| formula | symmetry | functional | unit-cell volume (Z = 1) [Å³] |
|---|---|---|---|
| hexagonal Ba3Sr4IClF12 | P-6 | DFT (r2SCAN) | 387.9 |